Ba<sub>6</sub>Co<sub>7</sub>F<sub>26</sub> in Cm, monoclinic by DFT-HSE06 -> maximum magnitude of the atomic-sphere moment μ(Co) 2.64 μB
CrS<sub>6</sub>F<sub>2</sub> in C2/m, monoclinic by r2SCAN+rVV10 shifted to the HSE06 gap -> refractive index in the long-wavelength limit 2.30, high-frequency dielectric constant ε<sub>∞</sub> 5.29, index of refraction at 589 nm 2.51, zero-frequency electronic birefringence Δn(0) 0.542, birefringence at 589 nm 0.760, direct absorption edge (α = 1 μm⁻¹) 2.21 eV
CaNiPN, (100)-oriented slab, about 7 Å thick (on the ordered crystal's own axes) by SCAN+rVV10 -> electronic density of states near the Fermi level (within about 0.2 eV) 0.404 states/eV per atom
KMgSb in P4/nmm, tetragonal by r2SCAN+rVV10 (remark: without LO-TO splitting) -> highest optical phonon frequency at Γ 271 cm^-1